crystal  symmetry  functional  result
Li5ScPd6  Cmmm, No. 65  r2SCAN meta-GGA  Sc-3d N(EF) per eV per Sc atom 0.32; Pd-4d N(EF) per eV per Pd atom 0.091
TiPt2Zn  I4/mmm, No. 139  r2SCAN meta-GGA  Ti-3d N(EF) per eV per Ti atom 0.32; Pt-5d N(EF) per eV per Pt atom 0.070; Zn-3d N(EF) per eV per Zn atom 0.003
Ba2Pt4GeAs3  P-4m2, No. 115  r2SCAN meta-GGA  Ba-5d N(EF) per eV per Ba atom 0.48; Pt-5d N(EF) per eV per Pt atom 0.45; Ge-4s N(EF) per eV per Ge atom 0.11; Ge-4p N(EF) per eV per Ge atom 0.36; As-4s N(EF) per eV per As atom 0.060; As-4p N(EF) per eV per As atom 0.54
Sc2CuGa2  P4/mbm, No. 127  r2SCAN meta-GGA  Sc-3d N(EF) per eV per Sc atom 0.97; Cu-3d N(EF) per eV per Cu atom 0.13; Ga-4s N(EF) per eV per Ga atom 0.026; Ga-4p N(EF) per eV per Ga atom 0.27
MgHfP2  R-3m, No. 166  r2SCAN meta-GGA  Hf-5d N(EF) per eV per Hf atom 0.20; P-3p N(EF) per eV per P atom 0.15
BaMg2Ru2O7  I4/mmm  r2SCAN meta-GGA  Ba-5d N(EF) per eV per Ba atom 0.011; Ru-4d N(EF) per eV per Ru atom 0.61; O-2p N(EF) per eV per O atom 0.077
In4SbSe3  I4/mmm, No. 139  r²SCAN+rVV10  In-5s N(EF) per eV per In atom 0.26; In-5p N(EF) per eV per In atom 0.14; Sb-5s N(EF) per eV per Sb atom 0.019; Sb-5p N(EF) per eV per Sb atom 0.20; Se-4p N(EF) per eV per Se atom 0.26
Cu11P3  Amm2, No. 38  r2SCAN meta-GGA  Cu-3d N(EF) per eV per Cu atom 0.059; P-3p N(EF) per eV per P atom 0.23
BaZrZnAs3  P21/m  r²SCAN+rVV10  Ba-5d N(EF) per eV per Ba atom 0.13; Zr-4d N(EF) per eV per Zr atom 0.23; Zn-3d N(EF) per eV per Zn atom 0.024; As-4s N(EF) per eV per As atom 0.009; As-4p N(EF) per eV per As atom 0.62
Sc3RhPd2Sn3  P-62m  r2SCAN meta-GGA  Sc-3d N(EF) per eV per Sc atom 0.44; Rh-4d N(EF) per eV per Rh atom 0.17; Pd-4d N(EF) per eV per Pd atom 0.080; Sn-5s N(EF) per eV per Sn atom 0.010; Sn-5p N(EF) per eV per Sn atom 0.14
Ti3Ni2Pd2As4  Pm  r2SCAN meta-GGA  Ti-3d N(EF) per eV per Ti atom 0.43; Ni-3d N(EF) per eV per Ni atom 0.18; Pd-4d N(EF) per eV per Pd atom 0.094; As-4s N(EF) per eV per As atom 0.004; As-4p N(EF) per eV per As atom 0.073
Cu2Au2Ga  Cmc21, No. 36  r2SCAN meta-GGA  Cu-3d N(EF) per eV per Cu atom 0.098; Au-5d N(EF) per eV per Au atom 0.094; Ga-4s N(EF) per eV per Ga atom 0.084; Ga-4p N(EF) per eV per Ga atom 0.48
Y4RhGa  C2/c, No. 15  r2SCAN meta-GGA  Y-4d N(EF) per eV per Y atom 0.73; Rh-4d N(EF) per eV per Rh atom 0.12; Ga-4s N(EF) per eV per Ga atom 0.022; Ga-4p N(EF) per eV per Ga atom 0.26
Ta4Ir5  I4/mmm, No. 139  r2SCAN meta-GGA  Ta-5d N(EF) per eV per Ta atom 0.80; Ir-5d N(EF) per eV per Ir atom 0.38
SrRuZn3  C2/m, No. 12  r2SCAN meta-GGA  Sr-4d N(EF) per eV per Sr atom 0.23; Ru-4d N(EF) per eV per Ru atom 0.35; Zn-3d N(EF) per eV per Zn atom 0.006
BaCu2InSe4  I-42m, No. 121  r²SCAN+rVV10  Ba-5d N(EF) per eV per Ba atom 0.14; Cu-3d N(EF) per eV per Cu atom 0.66; In-5s N(EF) per eV per In atom 0.011; In-5p N(EF) per eV per In atom 0.062; Se-4p N(EF) per eV per Se atom 0.51
Y2MgIn  P4/mmm, No. 123  r2SCAN meta-GGA  Y-4d N(EF) per eV per Y atom 1.12; In-5s N(EF) per eV per In atom 0.007; In-5p N(EF) per eV per In atom 0.24
Y3Ni4Ge4  Immm, No. 71  r2SCAN meta-GGA  Y-4d N(EF) per eV per Y atom 0.49; Ni-3d N(EF) per eV per Ni atom 0.64; Ge-4s N(EF) per eV per Ge atom 0.016; Ge-4p N(EF) per eV per Ge atom 0.37
LaPd2Al  P63/mmc, No. 194  r2SCAN meta-GGA  La-5d N(EF) per eV per La atom 0.64; La-4f N(EF) per eV per La atom 0.091; Pd-4d N(EF) per eV per Pd atom 0.15; Al-3p N(EF) per eV per Al atom 0.64
Ca2MgSn2  P4/mbm, No. 127  r2SCAN meta-GGA  Ca-3d N(EF) per eV per Ca atom 0.33; Sn-5s N(EF) per eV per Sn atom 0.015; Sn-5p N(EF) per eV per Sn atom 0.36
Na2Pa2HfSe6  C2/m, No. 12  r²SCAN+rVV10  Pa-6d N(EF) per eV per Pa atom 0.36; Pa-5f N(EF) per eV per Pa atom 2.26; Hf-5d N(EF) per eV per Hf atom 0.84; Se-4p N(EF) per eV per Se atom 0.044
VAl14  P42/mnm, No. 136  r2SCAN meta-GGA  V-3d N(EF) per eV per V atom 1.40; Al-3p N(EF) per eV per Al atom 0.24
Ni5Zn2Ga  I4/mmm, No. 139  r2SCAN meta-GGA  Ni-3d N(EF) per eV per Ni atom 0.66; Zn-3d N(EF) per eV per Zn atom 0.015; Ga-4s N(EF) per eV per Ga atom 0.038; Ga-4p N(EF) per eV per Ga atom 0.27
Nb2Cr3Si3  Amm2  r2SCAN meta-GGA  Nb-4d N(EF) per eV per Nb atom 0.89; Cr-3d N(EF) per eV per Cr atom 0.97; Si-3p N(EF) per eV per Si atom 0.13
Sr2RuRhGe2  P-4m2, No. 115  r2SCAN meta-GGA  Sr-4d N(EF) per eV per Sr atom 0.68; Ru-4d N(EF) per eV per Ru atom 0.62; Rh-4d N(EF) per eV per Rh atom 0.33; Ge-4s N(EF) per eV per Ge atom 0.026; Ge-4p N(EF) per eV per Ge atom 0.31
HfTiCAs  P-6m2  r2SCAN meta-GGA  Hf-5d N(EF) per eV per Hf atom 0.75; Ti-3d N(EF) per eV per Ti atom 1.18; C-2p N(EF) per eV per C atom 0.12; As-4s N(EF) per eV per As atom 0.012; As-4p N(EF) per eV per As atom 0.37
ScTi2ZnN  P4/mmm, No. 123  r2SCAN meta-GGA  Sc-3d N(EF) per eV per Sc atom 0.44; Ti-3d N(EF) per eV per Ti atom 0.91; Zn-3d N(EF) per eV per Zn atom 0.016; N-2p N(EF) per eV per N atom 0.033
Ca2IrPt3Ge4  P-4m2, No. 115  r2SCAN meta-GGA  Ca-3d N(EF) per eV per Ca atom 0.26; Ir-5d N(EF) per eV per Ir atom 0.34; Pt-5d N(EF) per eV per Pt atom 0.21; Ge-4s N(EF) per eV per Ge atom 0.048; Ge-4p N(EF) per eV per Ge atom 0.29
Ca2Mg3Ga  Cm, No. 8  r2SCAN meta-GGA  Ca-3d N(EF) per eV per Ca atom 0.50; Ga-4s N(EF) per eV per Ga atom 0.026; Ga-4p N(EF) per eV per Ga atom 0.53
MgPt2Au8  C2/m, No. 12  r2SCAN meta-GGA  Pt-5d N(EF) per eV per Pt atom 0.55; Au-5d N(EF) per eV per Au atom 0.097
Zr3Ni4As4  Pm, No. 6  r2SCAN meta-GGA  Zr-4d N(EF) per eV per Zr atom 0.31; Ni-3d N(EF) per eV per Ni atom 0.21; As-4s N(EF) per eV per As atom 0.007; As-4p N(EF) per eV per As atom 0.077
Rh3PdPt4  I4/mmm, No. 139  r2SCAN meta-GGA  Rh-4d N(EF) per eV per Rh atom 1.81; Pd-4d N(EF) per eV per Pd atom 1.00; Pt-5d N(EF) per eV per Pt atom 1.15